When NaCl-type barium monosulfide is calculated with r²SCAN+rVV10, the cell volume V is 261.2 Å³ and the number of formula units Z is 4.